{"compound": "In0.5Al0.125Ga0.375P/AlAs heterojunction, coherently strained to (110)-oriented GaAs", "method": "HSE06 with spin–orbit coupling", "conduction band lineup (AlAs measured from In0.5Al0.125Ga0.375P) [eV]": -0.127, "valence band lineup (In0.5Al0.125Ga0.375P measured from AlAs) [eV]": 0.014, "theoretical band gap Eg of In0.5Al0.125Ga0.375P [eV]": 2.082, "theoretical band gap Eg of AlAs [eV]": 1.969}
{"compound": "GaN/AlGaN (Al fraction 0.8125) heterojunction, coherently strained to (0001)-oriented GaN", "method": "HSE06 with spin–orbit coupling", "conduction band lineup (Al0.8125Ga0.1875N measured from GaN) [eV]": 1.021, "theoretical band gap Eg of GaN [eV]": 3.223, "theoretical band gap Eg of Al0.8125Ga0.1875N [eV]": 4.669}
{"compound": "InAsP (P fraction 0.5)/In0.1875Al0.8125As0.8125P0.1875 heterojunction, coherently strained to (001)-oriented InP", "method": "HSE06 with spin–orbit coupling", "conduction band lineup (In0.1875Al0.8125As0.8125P0.1875 measured from InAs0.5P0.5) [eV]": 0.634, "valence band lineup (InAs0.5P0.5 measured from In0.1875Al0.8125As0.8125P0.1875) [eV]": 0.225, "theoretical band gap Eg of InAs0.5P0.5 [eV]": 0.834, "theoretical band gap Eg of In0.1875Al0.8125As0.8125P0.1875 [eV]": 1.69}
{"compound": "InGaSb (In fraction 0.0625)/GaAsSb (Sb fraction 0.625) heterojunction, coherently strained to (110)-oriented InAs", "method": "HSE06 with spin–orbit coupling", "conduction band lineup (GaAs0.375Sb0.625 measured from In0.0625Ga0.9375Sb) [eV]": -0.493, "valence band lineup (In0.0625Ga0.9375Sb measured from GaAs0.375Sb0.625) [eV]": 0.160, "theoretical band gap Eg of In0.0625Ga0.9375Sb [eV]": 0.534, "theoretical band gap Eg of GaAs0.375Sb0.625 [eV]": 0.202}
{"compound": "Si0.90625Sn0.09375/Si0.625Ge0.375 on Si(001)", "method": "HSE06 with spin–orbit coupling", "conduction band lineup (Si0.625Ge0.375 measured from Si0.90625Sn0.09375) [eV]": 0.158, "theoretical band gap Eg of Si0.90625Sn0.09375 [eV]": 0.693, "theoretical band gap Eg of Si0.625Ge0.375 [eV]": 0.856}
{"compound": "PbHfO3/LaYO3 heterojunction, coherently strained to (001)-oriented LaIn0.75Y0.25O3", "method": "a dielectric-dependent hybrid with spin–orbit coupling", "remark": "this method failed a lab check: barrier for electrons", "conduction band lineup (LaYO3 measured from PbHfO3) [eV]": 3.067}
{"compound": "AlGaAs (Al fraction 0.75)/Ge heterojunction, coherently strained to (110)-oriented Cd0.1875Mg0.8125S", "method": "HSE06 with spin–orbit coupling", "remark": "this method failed a lab check: barrier for electrons", "conduction band lineup (Ge measured from Al0.75Ga0.25As) [eV]": -0.262}
{"compound": "AlGaAs (Al fraction 0.875)/AlAsP (P fraction 0.125) heterojunction, coherently strained to (110)-oriented GaAs", "method": "HSE06 with spin–orbit coupling", "conduction band lineup (AlAs0.875P0.125 measured from Al0.875Ga0.125As) [eV]": -0.108, "valence band lineup (Al0.875Ga0.125As measured from AlAs0.875P0.125) [eV]": 0.134, "theoretical band gap Eg of Al0.875Ga0.125As [eV]": 1.961, "theoretical band gap Eg of AlAs0.875P0.125 [eV]": 1.987}
{"compound": "GeSn (Sn fraction 0.0625)/HgZnS (Hg fraction 0.375) heterojunction, coherently strained to (110)-oriented Ge", "method": "HSE06 with spin–orbit coupling", "remark": "this method failed a lab check: barrier for electrons", "conduction band lineup (Hg0.375Zn0.625S measured from Ge0.9375Sn0.0625) [eV]": -0.346}
{"compound": "β-AlGaO3/β-Al1.25In0.25Ga0.5O3 heterojunction, coherently strained to (001)-oriented β-Al1.25In0.25Ga0.5O3", "method": "a dielectric-dependent hybrid with spin–orbit coupling", "conduction band lineup (β-Al1.25In0.25Ga0.5O3 measured from β-AlGaO3) [eV]": -0.267, "theoretical band gap Eg of β-AlGaO3 [eV]": 6.187, "theoretical band gap Eg of β-Al1.25In0.25Ga0.5O3 [eV]": 5.997}
{"compound": "InGaN (In fraction 0.1875)/GaN heterojunction, coherently strained to (0001)-oriented GaN", "method": "HSE06 with spin–orbit coupling", "conduction band lineup (GaN measured from In0.1875Ga0.8125N) [eV]": 0.532, "theoretical band gap Eg of In0.1875Ga0.8125N [eV]": 2.385, "theoretical band gap Eg of GaN [eV]": 3.223}
{"compound": "Sr0.5Pb0.5Hf0.25Ti0.75O3/LaScO3 heterojunction, coherently strained to (001)-oriented Sr0.5Pb0.5Hf0.25Ti0.75O3", "method": "a dielectric-dependent hybrid with spin–orbit coupling", "remark": "this method failed a lab check: barrier for electrons", "conduction band lineup (LaScO3 measured from Sr0.5Pb0.5Hf0.25Ti0.75O3) [eV]": 2.690}
{"compound": "InAlP (In fraction 0.75)/ZnSe heterojunction, coherently strained to (110)-oriented Ge", "method": "HSE06 with spin–orbit coupling", "remark": "this method failed a lab check: barrier for electrons", "conduction band lineup (ZnSe measured from In0.75Al0.25P) [eV]": -0.083}
{"compound": "AlAsSb (Sb fraction 0.375)/GaAsSb (Sb fraction 0.5) heterojunction, coherently strained to (001)-oriented InP", "method": "HSE06 with spin–orbit coupling", "conduction band lineup (GaAs0.5Sb0.5 measured from AlAs0.625Sb0.375) [eV]": -0.285, "valence band lineup (AlAs0.625Sb0.375 measured from GaAs0.5Sb0.5) [eV]": -0.497, "theoretical band gap Eg of AlAs0.625Sb0.375 [eV]": 1.523, "theoretical band gap Eg of GaAs0.5Sb0.5 [eV]": 0.741}
{"compound": "AlP/AlAs0.9375P0.0625 on AlAs0.9375P0.0625(001)", "method": "HSE06 with spin–orbit coupling", "conduction band lineup (AlAs0.9375P0.0625 measured from AlP) [eV]": 0.426, "valence band lineup (AlP measured from AlAs0.9375P0.0625) [eV]": -0.320, "theoretical band gap Eg of AlP [eV]": 1.882, "theoretical band gap Eg of AlAs0.9375P0.0625 [eV]": 1.988}
{"compound": "GaAs/GaAsSb (Sb fraction 0.125) heterojunction, coherently strained to (001)-oriented In0.4Ga0.6As", "method": "HSE06 with spin–orbit coupling", "conduction band lineup (GaAs0.875Sb0.125 measured from GaAs) [eV]": -0.0305, "valence band lineup (GaAs measured from GaAs0.875Sb0.125) [eV]": -0.0917, "theoretical band gap Eg of GaAs [eV]": 0.850, "theoretical band gap Eg of GaAs0.875Sb0.125 [eV]": 0.728}
{"compound": "BaZr0.5Sn0.5O3/BaSnO3 heterojunction, coherently strained to (001)-oriented LaInO3", "method": "a dielectric-dependent hybrid with spin–orbit coupling", "remark": "this method failed a lab check: barrier for electrons", "conduction band lineup (BaSnO3 measured from BaZr0.5Sn0.5O3) [eV]": -3.531}
{"compound": "AlAsP (P fraction 0.1875)/AlAs heterojunction, coherently strained to (001)-oriented GaAs", "method": "HSE06 with spin–orbit coupling", "conduction band lineup (AlAs measured from AlAs0.8125P0.1875) [eV]": 0.090, "valence band lineup (AlAs0.8125P0.1875 measured from AlAs) [eV]": -0.078, "theoretical band gap Eg of AlAs0.8125P0.1875 [eV]": 1.959, "theoretical band gap Eg of AlAs [eV]": 1.971}
{"compound": "Si/Ge heterojunction, coherently strained to (110)-oriented Si0.96Ge0.04", "method": "HSE06 with spin–orbit coupling", "conduction band lineup (Ge measured from Si) [eV]": 0.177, "valence band lineup (Si measured from Ge) [eV]": -1.08, "theoretical band gap Eg of Si [eV]": 1.11, "theoretical band gap Eg of Ge [eV]": 0.214, "experiment": "the interface of Si with Ge: conduction band offset 0.222 eV (in size, 298 K, n-Ge on p-Si heterojunction, capacitance-voltage), valence band offset 0.81 eV (Ge's edge is the higher, (001) face, pseudomorphic, Ge strained to cubic Si, in situ XPS)"}
{"compound": "In0.4375Al0.125Ga0.4375As/InP heterojunction, coherently strained to (001)-oriented InP", "method": "HSE06 with spin–orbit coupling", "conduction band lineup (InP measured from In0.4375Al0.125Ga0.4375As) [eV]": 0.141, "valence band lineup (In0.4375Al0.125Ga0.4375As measured from InP) [eV]": 0.406, "theoretical band gap Eg of In0.4375Al0.125Ga0.4375As [eV]": 0.837, "theoretical band gap Eg of InP [eV]": 1.384}
{"compound": "In0.4375Al0.5Ga0.0625Sb/InAlSb (In fraction 0.5625) heterojunction, coherently strained to (001)-oriented In0.625Ga0.375Sb", "method": "HSE06 with spin–orbit coupling", "conduction band lineup (In0.5625Al0.4375Sb measured from In0.4375Al0.5Ga0.0625Sb) [eV]": -0.040, "valence band lineup (In0.4375Al0.5Ga0.0625Sb measured from In0.5625Al0.4375Sb) [eV]": 0.006, "theoretical band gap Eg of In0.4375Al0.5Ga0.0625Sb [eV]": 0.914, "theoretical band gap Eg of In0.5625Al0.4375Sb [eV]": 0.880}
{"compound": "GaAs/In0.875Al0.125P on GaAs(110)", "method": "HSE06 with spin–orbit coupling", "conduction band lineup (In0.875Al0.125P measured from GaAs) [eV]": 0.064, "valence band lineup (GaAs measured from In0.875Al0.125P) [eV]": 0.322, "theoretical band gap Eg of GaAs [eV]": 1.304, "theoretical band gap Eg of In0.875Al0.125P [eV]": 1.690}
{"compound": "Hg0.1875Zn0.8125Se/Cd0.25Mg0.75S on GaAs(001)", "method": "HSE06 with spin–orbit coupling", "conduction band lineup (Cd0.25Mg0.75S measured from Hg0.1875Zn0.8125Se) [eV]": 0.613, "valence band lineup (Hg0.1875Zn0.8125Se measured from Cd0.25Mg0.75S) [eV]": 1.43, "theoretical band gap Eg of Hg0.1875Zn0.8125Se [eV]": 1.66, "theoretical band gap Eg of Cd0.25Mg0.75S [eV]": 3.71}
{"compound": "LaAl0.25Sc0.75O3/KTaO3 heterojunction, coherently strained to (001)-oriented SrTiO3", "method": "a dielectric-dependent hybrid with spin–orbit coupling", "remark": "this method failed a lab check: barrier for electrons", "conduction band lineup (KTaO3 measured from LaAl0.25Sc0.75O3) [eV]": -2.719}
{"compound": "HgCdS (Hg fraction 0.1875)/HgCdS (Hg fraction 0.625) heterojunction, coherently strained to (001)-oriented InP", "method": "HSE06 with spin–orbit coupling", "conduction band lineup (Hg0.625Cd0.375S measured from Hg0.1875Cd0.8125S) [eV]": -0.496, "valence band lineup (Hg0.1875Cd0.8125S measured from Hg0.625Cd0.375S) [eV]": -0.305, "theoretical band gap Eg of Hg0.1875Cd0.8125S [eV]": 1.727, "theoretical band gap Eg of Hg0.625Cd0.375S [eV]": 0.926}
{"compound": "In0.3125Ga0.6875As0.1875Sb0.8125/Al0.125Ga0.875As0.125Sb0.875 heterojunction, coherently strained to (001)-oriented GaSb", "method": "HSE06 with spin–orbit coupling", "conduction band lineup (Al0.125Ga0.875As0.125Sb0.875 measured from In0.3125Ga0.6875As0.1875Sb0.8125) [eV]": 0.258, "valence band lineup (In0.3125Ga0.6875As0.1875Sb0.8125 measured from Al0.125Ga0.875As0.125Sb0.875) [eV]": 0.053, "theoretical band gap Eg of In0.3125Ga0.6875As0.1875Sb0.8125 [eV]": 0.292, "theoretical band gap Eg of Al0.125Ga0.875As0.125Sb0.875 [eV]": 0.604}
{"compound": "AlAsSb (Sb fraction 0.9375)/AlGaSb (Al fraction 0.5) heterojunction, coherently strained to (110)-oriented InAs", "method": "HSE06 with spin–orbit coupling", "conduction band lineup (Al0.5Ga0.5Sb measured from AlAs0.0625Sb0.9375) [eV]": -0.036, "valence band lineup (AlAs0.0625Sb0.9375 measured from Al0.5Ga0.5Sb) [eV]": -0.272, "theoretical band gap Eg of AlAs0.0625Sb0.9375 [eV]": 1.426, "theoretical band gap Eg of Al0.5Ga0.5Sb [eV]": 1.118}
{"compound": "β-AlIn0.25Ga0.75O3/β-(Al0.375Ga0.625)2O3 heterojunction, coherently strained to (010)-oriented β-AlIn0.25Ga0.75O3", "method": "a dielectric-dependent hybrid with spin–orbit coupling", "conduction band lineup (β-(Al0.375Ga0.625)2O3 measured from β-AlIn0.25Ga0.75O3) [eV]": 0.162, "theoretical band gap Eg of β-AlIn0.25Ga0.75O3 [eV]": 5.796, "theoretical band gap Eg of β-(Al0.375Ga0.625)2O3 [eV]": 5.846}
{"compound": "HgZnS (Hg fraction 0.5625)/Cd0.5Mg0.5S0.9375Te0.0625 heterojunction, coherently strained to (110)-oriented Hg0.5625Zn0.4375S", "method": "HSE06 with spin–orbit coupling", "conduction band lineup (Cd0.5Mg0.5S0.9375Te0.0625 measured from Hg0.5625Zn0.4375S) [eV]": 0.964, "valence band lineup (Hg0.5625Zn0.4375S measured from Cd0.5Mg0.5S0.9375Te0.0625) [eV]": 0.238, "theoretical band gap Eg of Hg0.5625Zn0.4375S [eV]": 1.412, "theoretical band gap Eg of Cd0.5Mg0.5S0.9375Te0.0625 [eV]": 2.614}
{"compound": "GaAs0.0625Sb0.9375/Al0.875Ga0.125Sb on InAs(001)", "method": "HSE06 with spin–orbit coupling", "conduction band lineup (Al0.875Ga0.125Sb measured from GaAs0.0625Sb0.9375) [eV]": 0.458, "valence band lineup (GaAs0.0625Sb0.9375 measured from Al0.875Ga0.125Sb) [eV]": 0.352, "theoretical band gap Eg of GaAs0.0625Sb0.9375 [eV]": 0.548, "theoretical band gap Eg of Al0.875Ga0.125Sb [eV]": 1.36}
{"compound": "β-Al1.25In0.25Ga0.5O3/β-(Al0.625Ga0.375)2O3 heterojunction, coherently strained to (−201)-oriented β-(Al0.625Ga0.375)2O3", "method": "a dielectric-dependent hybrid with spin–orbit coupling", "conduction band lineup (β-(Al0.625Ga0.375)2O3 measured from β-Al1.25In0.25Ga0.5O3) [eV]": 0.324, "theoretical band gap Eg of β-Al1.25In0.25Ga0.5O3 [eV]": 6.08, "theoretical band gap Eg of β-(Al0.625Ga0.375)2O3 [eV]": 6.70}
{"compound": "NaTaO3/LaAl0.5In0.5O3 heterojunction, coherently strained to (001)-oriented LaGaO3", "method": "a dielectric-dependent hybrid with spin–orbit coupling", "remark": "this method failed a lab check: barrier for electrons", "conduction band lineup (LaAl0.5In0.5O3 measured from NaTaO3) [eV]": 2.283}